Calculated properties

Formula  Symmetry  Functional  Result
RbNaNpCl5  C2/c  r2SCAN+U  Vzz at the Rb nucleus 4.09 ×10²¹ V/m²; ηQ(Rb) 0.63; Rb NQCC (absolute value) 13.2 MHz; frequency of the uppermost Rb NQR line 7.01 MHz; Vzz at the Na nucleus 0.58 ×10²¹ V/m²; ηQ(Na) 0.04
rubidium thallium cobalt fluoride Rb2TlCo2F7  Imm2  r2SCAN+U  Vzz at the Co nucleus 9.28 ×10²¹ V/m²; ηQ(Co) 0.18; Co NQCC (absolute value) 94.2 MHz; frequency of the uppermost Co NQR line 20.1 MHz